- Mg₂H₃F (#74): PBEsol conventional cell volume (Z = 4) 247.4 Å³, volume per atom 10.31 Å³
- Re₄Ga₃Si₅ (rhenium gallium silicide) (#99): r2SCAN unit cell volume (12 atoms) 161.2 Å³